Simulation summary

According to r2SCAN+rVV10, CsCuF4 (No. 140) has a cell volume V of 445.7 Å³ and a number of formula units Z of 4.
According to DFT (LDA), Sr4SnAs (No. 63) has a cell volume V (24 atoms) of 795.9 Å³.